PBEsol predicts that Ta2S5 [C2/c, no. 15] has a unit-cell volume (28 atoms) of 573.8 Å³.
PBEsol predicts that lead indium niobate [Fm-3m, no. 225] has a cell volume V (Z = 4) of 547.4 Å³.
PBE gives elpasolite K2NaFeF6 a unit cell volume of 608.4 Å³ and a number of atoms in the cell of 40.
PBEsol gives Ga6N2As3Sb [Pmm2, no. 25] a unit-cell volume of 227.1 Å³ and a number of formula units Z of 1.
HSE06 predicts that Cu3Zn2Sb [P-3m1] has a volume of the conventional unit cell of 92.07 Å³ and a number of atoms in the cell of 6.
r²SCAN+rVV10 gives KTlIn2Br4 [P2/m, no. 10] a cell volume V of 283.7 Å³ and a number of formula units Z of 1.
PBE predicts that MgCdW2O8 [P2] has a volume of the unit cell of 146.6 Å³, a number of atoms in the cell of 12 and a volume per atom of 12.22 Å³.
LDA gives ScHf2Cu3 [P4/mmm, no. 123] a volume of the unit cell (Z = 1) of 93.74 Å³.
r²SCAN predicts that SrZrPd6 [P4/mmm, no. 123] has a cell volume (8 atoms) of 138.2 Å³.
r²SCAN predicts that La2Ti2SiO9 [C2/m, no. 12] has a cell volume (Z = 4) of 698.9 Å³ and a volume per atom of 12.48 Å³.
r²SCAN+U predicts that Ni2InGaO5 [P-1, no. 2] has a unit cell volume (72 atoms) of 775.4 Å³.
r²SCAN+D3(BJ)-ATM gives BiSb3SeTe5 [Cm, no. 8] a cell volume V (Z = 2) of 662.6 Å³.